Simulation summary

C2H8AgN2O4Re in P-1, triclinic by r2SCAN+rVV10 → nearest neighbours (N–H) 1.02 Å, nearest neighbours (C–H) 1.09 Å, nearest neighbours (Re–O) 1.72 Å, nearest neighbours (Ag–N) 2.13 Å
PdPtZn in Cm, monoclinic by DFT (r2SCAN) → nearest neighbours (Pt–Zn) 2.58 Å, nearest neighbours (Pd–Zn) 2.60 Å